[HSE06] bismuth thiophosphate (BiPS4) (Ibca), (112) surface plane, S-terminated, with S, half a plane of S and 2 S beneath, from the bulk band edges: surface ionization potential (IP) = 6.88 eV
[r²SCAN] calcium yttrium oxide (CaY2O4) (Pnma), (100) surface plane, terminated by half a plane of Ca, with O, O, Y, YO, O, O, YO, Y, O, O, 2 Ca and O beneath, from the bulk band edges: surface ionization potential (IP) = 4.64 eV
[HSE06] titanium ruthenium nickel antimonide (Ti2RuNiSb2) (I-42d), (110) surface plane, t_film = 4.2 Å: surface ionization potential (IP) = 4.37 eV
[HSE06] bismuth molybdenum oxide (Bi14MoO24) (P1), (1-11) surface plane, BiO-terminated, with Bi2O2 beneath, from the bulk band edges: surface ionization potential (IP) = 5.83 eV
[r²SCAN] ThTlTe2Br (P21/m), (010) surface, 8.9 Å film: surface ionization potential (IP) = 5.51 eV
[r2SCAN+U] (100) Mn2SiP4O14 surface (C2/c), Mn-terminated, with O beneath, from the bulk band edges: surface ionization potential (IP) = 5.92 eV
[r2SCAN+rVV10] hafnium tin sulfide (HfSnS4) (Pmc2_1), 2D sheet, 3 monolayers: surface ionization potential (IP) = 6.90 eV
[r2SCAN+rVV10] SnP2O6 (P21/c), (100) surface, ending in Sn over O, from the bulk band edges: surface ionization potential (IP) = 6.72 eV
[HSE06] (010) cryolite-type sodium hexafluorogallate surface, F-terminated, with F beneath, from the bulk band edges: surface ionization potential (IP) = 10.57 eV
[HSE06] ammonium beryllium phosphate (NH4BePO4) (Pna2_1), (010) surface plane, H-terminated, with O, H and N beneath, from the bulk band edges: surface ionization potential (IP) = 7.57 eV
[HSE06] Ga2V2O7 (C2/m), (110) surface, 4.9 Å film (remark: doubtful: the cells may be in different spin or electronic states, so their differences needn't come from the stated change): surface ionization potential (IP) = 6.07 eV
[HSE06] (001) VK2O2F3 surface (Pnma), K-terminated, with F beneath, from the bulk band edges: surface ionization potential (IP) = 6.33 eV
[r²SCAN] gadolinium scandium sulfide (GdScS3) (Pnma), (100) surface plane, terminated by 2 S, with Gd beneath, from the bulk band edges: surface ionization potential (IP) = 6.08 eV
[r2SCAN+rVV10] InSiS3 (P-31m), (2-1-15) surface, ending in 3 S (out of In2S6) over Si, In2S3 (out of In2S6) and Si, from the bulk band edges: surface ionization potential (IP) = 6.33 eV
[HSE06] Ag2CdSnTe3S (Cm), (11-1) surface, ending in Te over Sn, from the bulk band edges: surface ionization potential (IP) = 5.34 eV
[r²SCAN] RbPbTlBr6 (P312), (11-20) surface, 3.8 Å film: surface ionization potential (IP) = 6.85 eV
[HSE06] strontium silver phosphide (SrAgP) (P6_3/mmc), (0001) surface plane, terminated by half a plane of Sr, with AgP beneath, from the bulk band edges (remark: The ionisation energy lies outside the usual range, so it may be wrong): surface ionization potential (IP) = 1.30 eV
[r²SCAN] calcium gallium ruthenium oxide (Ca2GaRuO6) (P2_1/c), (001) surface plane, Ca2O2-terminated, with 2 O beneath, from the bulk band edges: surface ionization potential (IP) = 3.84 eV
[N12-SX] NaAcTe2 (R-3m), (11-20) surface, 7.1 Å film: surface ionization potential (IP) = 4.28 eV
[HISS+SOC] (100) In5P3Sb2 surface (C2), t_film = 19.4 Å: surface ionization potential (IP) = 4.77 eV
[r²SCAN] ullmannite-type IrSbSe (P213), (110) surface, ending in Se over Ir2SbSe, from the bulk band edges: surface ionization potential (IP) = 5.32 eV
[r²SCAN] tin tungsten oxide (Sn3W2O9) (P2_1/c), (010) surface plane: surface ionization potential (IP) = 7.23 eV
[r2SCAN+U] manganese(II) tetrafluoroborate (Mn(BF4)2) (Pnma), (001) surface plane: surface ionization potential (IP) = 9.06 eV
[r2SCAN+rVV10] indium aluminum nitride (In3AlN4) (I-42m), (102) surface plane: surface ionization potential (IP) = 5.43 eV
[r²SCAN] calcium iron nitride (Ca3Fe3N5) (P-1), (10-1) surface plane, Ca-terminated, with Fe beneath, from the bulk band edges: surface ionization potential (IP) = 2.47 eV
[r²SCAN] (0001) NZP-type calcium titanium phosphate surface, Ti-terminated, with 3 O beneath, from the bulk band edges: surface ionization potential (IP) = 8.92 eV
[r²SCAN] lanthanum copper sulfide (LaCuS2) (P2_1/c), (11-1) surface plane, S-terminated, with Cu beneath, from the bulk band edges: surface ionization potential (IP) = 4.96 eV
[r²SCAN] MnTeMoO6 (P2_12_12), 2D sheet, 2 monolayers (remark: not the ground state): surface ionization potential (IP) = 6.38 eV
[r2SCAN+rVV10] cesium magnesium chloride (CsMgCl3) (P6_3/mmc), (10-10) surface plane: surface ionization potential (IP) = 6.50 eV
[r²SCAN] barium silver oxide (BaAg2O2) (I4_1/amd), (001) surface plane, terminated by half a plane of Ag, with O beneath, from the bulk band edges: surface ionization potential (IP) = 4.10 eV
[r2SCAN+rVV10] HgZnS2 (Pna21), (110) surface: surface ionization potential (IP) = 5.92 eV
[HSE06] indium aluminum nitride (InAl2N3) (Cmc2_1), (100) surface plane, Al-terminated, with N beneath, from the bulk band edges: surface ionization potential (IP) = 6.46 eV